cubic Sm3CSb [Pm-3m, cubic] by r2SCAN (remark: 4f moments left out) => magnetic moment 0.00 μB per formula unit
tetragonal Ag8Cu7Al16RhS32 [P-42m, tetragonal] by r2SCANh => magnetic moment 2.00 μB per formula unit
trigonal KBaCu2Sb2 [P-3m1, trigonal] by r2SCAN+rVV10 => magnetic moment 0.00 μB per formula unit
orthorhombic VAu2 [Cmcm, orthorhombic] by r2SCAN => magnetic moment 0.00 μB per formula unit
AlNbO4 [Cmcm] by r2SCAN+rVV10 => magnetic moment 0.00 μB per formula unit
cubic GdRh2 [Fd-3m, cubic] by RPBE => magnetic moment 7.01 μB per formula unit
VSiAs [Pnma] by PBEsol => magnetic moment 0.00 μB per formula unit
ScH [P42/mmc] by r2SCAN (remark: the magnetic order is undecided) => magnetic moment 0.1 μB per formula unit
hexagonal Sc3SiN2 [P63/mmc, hexagonal] by r2SCAN => magnetic moment 0.00 μB per formula unit
triclinic AlVO4 [P-1, triclinic] by PBEsol => magnetic moment 0.00 μB per formula unit
tetragonal TiRhNi2 [P4/mmm, tetragonal] by PBEsol => magnetic moment 0.30 μB per formula unit
orthorhombic Y4In2O9 [Cmc21, orthorhombic] by HSE06 => magnetic moment 0.00 μB per formula unit